r2SCAN+rVV10 predicts that monoclinic Ba3Rh2Bi4 (No. 12) has a PDOS(E_F) of barium 5d orbitals per eV per atom of Ba of 0.31, a PDOS(E_F) of rhodium 4d orbitals per eV per atom of Rh of 0.73, a PDOS(E_F) of bismuth 6s orbitals per eV per atom of Bi of 0.022 and a PDOS(E_F) of bismuth 6p orbitals per eV per atom of Bi of 0.34.
HSE06 predicts that C10H12AgN7O3 (P-1) has a calculated E_g^dir of 3.82 eV and a calculated electronic band gap E_g with SOC included of 3.77 eV.
r²SCAN predicts that tetragonal TaAl3 (No. 139) has an EFG tensor eigenvalue V_zz for Ta of -10.8 ×10²¹ V/m², an asymmetry parameter of the electric field gradient at Ta of 0.00, a modulus of the tantalum nuclear quadrupole coupling e²Qq/h of 828 MHz and a highest pure quadrupole resonance frequency of tantalum of 177 MHz.
r2SCAN with spin–orbit coupling gives hexagonal Ti2CoGa3 (No. 194) a net spin magnetization of 0.37 T.
r²SCAN predicts that monoclinic LiPuAs2 (No. 6) has a ΔH_f of -1.0 eV atom⁻¹.
HSE06 gives a native Zr interstitial (Zr_i) in cubic ZrOS a transition level ε(0/+1) measured from the VBM of 2.92 eV and a transition level ε(0/+1) measured down from the CBM of 0.62 eV.
r²SCAN predicts that orthorhombic Ir3ZnB2 (No. 51) has an EFG tensor eigenvalue V_zz for Zn of -1.86 ×10²¹ V/m², an asymmetry parameter of the electric field gradient at Zn of 0.11, a modulus of the zinc nuclear quadrupole coupling e²Qq/h of 5.48 MHz and a highest pure quadrupole resonance frequency of zinc of 1.64 MHz.
HSE06 with spin–orbit coupling gives holes in Sr5Ge3 (I4/mcm) a peak relaxation-time-normalized power factor at 300 K of 6.1 ×10¹⁰ W/(m K² s), a peak relaxation-time-normalized power factor at 600 K of 7.3 ×10¹⁰ W/(m K² s) and a peak relaxation-time-normalized power factor at 900 K of 7.5 ×10¹⁰ W/(m K² s).
r²SCAN predicts that a (311)-oriented cubic Os2FeSb surface (No. 225) has an E_surf of 1.0 J m-2.
r²SCAN predicts that orthorhombic Sc3Mg3Ag2 (No. 47) has a ΔH_f of -0.1 eV atom⁻¹.
r2SCAN+U gives tetragonal Fr2SrV4O12 (No. 123) an E above hull of 0.0 meV per atom, a crystallographic density D_x of 4.31 g/cm³ and a DFT+SOC formation energy of -2.555 eV atom⁻¹.
r²SCAN predicts that the 99Ru Mössbauer spectrum of RhNpRuO6 (P-31c) has a Ru isomer shift relative to Ru metal of -0.49 mm/s, a quadrupolar coupling constant at the Ru nucleus of 1.19 mm/s, an EFG tensor eigenvalue V_zz for Ru of 15.4 ×10²¹ V/m² and an asymmetry parameter of the electric field gradient at Ru of 0.00.
r²SCAN predicts that tetragonal BaCaAl (No. 107) has an EFG tensor eigenvalue V_zz for Ca of 1.36 ×10²¹ V/m², a modulus of the calcium nuclear quadrupole coupling e²Qq/h of 1.34 MHz and a highest pure quadrupole resonance frequency of calcium of 0.287 MHz.
r²SCAN predicts that trigonal Li3SmSb2 (No. 164) has a bulk elastic modulus of 46 GPa.
r2SCAN and r2SCAN+rVV10 gives triclinic AsS5F (No. 1) a maximum polar-mode LO frequency ω_LO of 574 1/cm.
r²SCAN predicts that cubic Ba2AgTaO6 (No. 225) (temp. 300 K) has a cubic anharmonic force as a percentage of the harmonic force at classical thermal displacements of 19, a 100 × τ_4ph⁻¹/τ_total⁻¹ for heat-carrying modes of 16 and a percent of lattice heat conduction due to interband phonon tunneling of 7.